Simulation summary

DFT-r2SCAN run on Th3HgC [Pm-3m] finished: energy above hull = 72 meV/atom, cohesive energy = 5.47 eV/atom, states at Fermi level = 0.67 per eV per atom, unenhanced Sommerfeld coefficient = 7.95 mJ/(mol K²), density = 11.57 g/cm³, formation energy with spin-orbit coupling = -0.314 eV/atom
DFT-r2SCAN run on CuIrRhS4 [Imma, no. 74] finished: energy above hull = 0.0 meV/atom, cohesive energy = 4.58 eV/atom, states at Fermi level = 0.57 per eV per atom, unenhanced Sommerfeld coefficient = 9.38 mJ/(mol K²), density = 6.82 g/cm³, formation energy with spin-orbit coupling = -0.545 eV/atom
DFT-r2SCAN run on Co2Fe3 [I4/mmm, no. 139] finished: energy above hull = 3 meV/atom, cohesive energy = 4.88 eV/atom, states at Fermi level = 0.34 per eV per atom, unenhanced Sommerfeld coefficient = 3.95 mJ/(mol K²), density = 8.24 g/cm³
DFT-r2SCAN run on BiPt3Sn2 [Cmcm, no. 63] finished: energy above hull = 18 meV/atom, cohesive energy = 4.79 eV/atom, states at Fermi level = 0.39 per eV per atom, unenhanced Sommerfeld coefficient = 5.46 mJ/(mol K²), density = 13.48 g/cm³, formation energy with spin-orbit coupling = -0.415 eV/atom
DFT-r2SCAN run on CoLa4Sb [P21/m, no. 11] finished: energy above hull = 79 meV/atom, cohesive energy = 4.33 eV/atom, states at Fermi level = 0.66 per eV per atom, unenhanced Sommerfeld coefficient = 9.42 mJ/(mol K²), density = 6.52 g/cm³, formation energy with spin-orbit coupling = -0.500 eV/atom
DFT-r2SCAN run on Ag3Au3Ga2 [Cmcm, no. 63] finished: energy above hull = 60 meV/atom, cohesive energy = 3.15 eV/atom, states at Fermi level = 0.27 per eV per atom, unenhanced Sommerfeld coefficient = 5.12 mJ/(mol K²), density = 12.28 g/cm³, formation energy with spin-orbit coupling = -0.084 eV/atom
DFT-r2SCAN run on GePt2Y [Cmcm, no. 63] finished: energy above hull = 9 meV/atom, cohesive energy = 5.93 eV/atom, states at Fermi level = 0.32 per eV per atom, unenhanced Sommerfeld coefficient = 3.08 mJ/(mol K²), density = 12.71 g/cm³, formation energy with spin-orbit coupling = -1.062 eV/atom
DFT-r2SCAN run on Al4La17N33V9 [F-43m, no. 216] finished: energy above hull = 9 meV/atom, cohesive energy = 6.00 eV/atom, states at Fermi level = 0.31 per eV per atom, unenhanced Sommerfeld coefficient = 45.4 mJ/(mol K²), density = 5.87 g/cm³
DFT-r2SCAN run on Cu2Mg3Sc2 [Cmmm, no. 65] finished: energy above hull = 11 meV/atom, cohesive energy = 3.15 eV/atom, states at Fermi level = 0.63 per eV per atom, unenhanced Sommerfeld coefficient = 10.36 mJ/(mol K²), density = 3.49 g/cm³
DFT-r2SCAN run on Mn3RuTa2 [P63/mmc, no. 194] finished: energy above hull = 21 meV/atom, cohesive energy = 5.50 eV/atom, states at Fermi level = 0.74 per eV per atom, unenhanced Sommerfeld coefficient = 10.38 mJ/(mol K²), density = 12.15 g/cm³, formation energy with spin-orbit coupling = -0.186 eV/atom
r2SCAN+rVV10 run on IrPdSb6 [C2/m] finished: energy above hull = 42 meV/atom, cohesive energy = 3.89 eV/atom, states at Fermi level = 0.41 per eV per atom, unenhanced Sommerfeld coefficient = 7.84 mJ/(mol K²), density = 8.29 g/cm³, formation energy with spin-orbit coupling = -0.277 eV/atom
DFT-r2SCAN run on B2Co2Y [P-1, no. 2] finished: energy above hull = 45 meV/atom, cohesive energy = 5.67 eV/atom, states at Fermi level = 0.40 per eV per atom, unenhanced Sommerfeld coefficient = 4.75 mJ/(mol K²), density = 6.39 g/cm³
DFT-r2SCAN run on GaIn2Nb5 [I4/mcm, no. 140] finished: energy above hull = 33 meV/atom, cohesive energy = 5.15 eV/atom, states at Fermi level = 0.53 per eV per atom, unenhanced Sommerfeld coefficient = 10.08 mJ/(mol K²), density = 8.62 g/cm³
DFT-r2SCAN run on AgIn4 [I4/m, no. 87] finished: energy above hull = 80 meV/atom, cohesive energy = 2.45 eV/atom, states at Fermi level = 0.42 per eV per atom, unenhanced Sommerfeld coefficient = 5.00 mJ/(mol K²), density = 7.90 g/cm³
DFT-r2SCAN run on As2SiTi6 [P-62m, no. 189] finished: energy above hull = 0.0 meV/atom, cohesive energy = 5.17 eV/atom, states at Fermi level = 0.31 per eV per atom, unenhanced Sommerfeld coefficient = 6.66 mJ/(mol K²), density = 5.41 g/cm³
r2SCAN+rVV10 run on AuBr6Cs2Pd [I4/mmm, no. 139] finished: energy above hull = 10 meV/atom, cohesive energy = 2.94 eV/atom, states at Fermi level = 0.16 per eV per atom, unenhanced Sommerfeld coefficient = 3.8 mJ/(mol K²), density = 5.76 g/cm³, formation energy with spin-orbit coupling = -1.059 eV/atom